DFT results

When tetragonal O4Pb2Sn (No. 139) (using the Ba2SnO4 cell parameters) is calculated with HSE06, the mean distance to the nearest neighbour is 2.222 Å and the mean distance from the Pb site to its 9 nearest neighbours is 2.864 Å.

When MgNiO2 (R-3m) (temperature: 300) is calculated with r2SCAN+U, the share of the heat-carrying phonons' scattering that is by four-phonon collisions at 300 K by the Boltzmann equation in r2SCAN+U is 6.0 % and the free path beyond which half of the heat is carried at 300 K by the Boltzmann equation in r2SCAN+U is 43.9 nm.